[r²SCAN] BaCa₅Ag₆ in Cmmm, orthorhombic: Im ε_inter at ħω = 3 eV = 5.5, Im ε_inter at ħω = 5 eV = 2.9